DFT results

crystal & space group & system & functional & result \\
\hline
Cd2HfSiO6 & P21/c, #14 & - & HSE06 & computed band gap E_g 3.90 eV \\
TaNb2Bi & P4/nmm, #129 & - & r2SCAN+rVV10 & enthalpy of formation -0.02 eV per atom \\
FeCrO2Br2 & Pmm2, #25 & - & r2SCAN+U+rVV10 shifted to the HSE06 gap & refractive index in the long-wavelength limit 2.20; electronic contribution to the dielectric constant 4.85; index of refraction n for 589 nm light 2.34; birefringence in the long-wavelength limit 0.227; Δn at 589 nm 0.275; optical absorption edge at 1 μm⁻¹ (direct transitions only) 2.80 eV \\
Ag2ZnPbS4 & I-4, #82 & - & r2SCAN50 & computed minimum direct band gap 3.054 eV \\
silver(I) tellurate & Fddd, #70 & - & r2SCAN & plasma frequency 0.42 eV; root mean square (RMS) electron velocity on the Fermi surface 1.79 ×10⁵ m/s; interconnect figure of merit ρλ 749 ×10⁻¹⁶ Ω m²; minimum plasma energy ħω_p 0.35 eV; largest principal plasma frequency 0.49 eV; ρλ product along the best axis 471 ×10⁻¹⁶ Ω m² \\
thallium indium sulfide & P212121, #19 & Cd incorporated on the In sublattice (Cd(In)) & the study of a defect in HSE06 (with r2SCAN+rVV10's lattice and size correction) & donor ionisation energy E_C − E_D calculated with HSE06 2.43 eV; acceptor transition level of the defect above the valence band maximum (HSE06) 0.04 eV; depth of the deepest CTL from the closest band edge (HSE06 hybrid functional) 0.04 eV \\
NpVF6 & Fm-3m, #225 & - & r2SCAN+U & neptunium 6d occupation number per atom 1.1; barycentre of the filled part of the Np 6d band referenced to the valence band edge E_v -6.85 eV; neptunium 5f occupation number per atom 3.7; barycentre of the filled part of the Np 5f band referenced to the valence band edge E_v -3.05 eV; vanadium 3d occupation number per atom 3.3; barycentre of the filled part of the V 3d band referenced to the valence band edge E_v -0.90 eV \\
Sn2(SO4)3 & P-1, #2 & - & r2SCAN & mean net atomic charge of Sn from Bader analysis 2.21 e; mean net atomic charge of S from Bader analysis 4.09 e; mean net atomic charge of O from Bader analysis -1.39 e \\
Au5Sn4Sb & R-3m, #166 & - & HSE06 & computed electronic band gap E_g with SOC included 0.00 eV \\
BaZn2O3 & Immm & at 300 K & r2SCAN & cubic anharmonicity of the forces at classical thermal amplitudes as a percentage of the harmonic term 21; four-phonon scattering as a percentage of all scattering of heat-carrying phonons 8; tunnelling contribution as a percentage of thermal conductivity 10 \\
Ca4Ni3(CN)2C & C2/m, #12 & (001) surface, top layer Ca, then N & r2SCAN & E_surf 0.76 J/m2 \\
Sc3Zn3In2 & Cmcm, #63 & - & r2SCAN & magnetization 0.043 T; spin polarization at E_F 21 % \\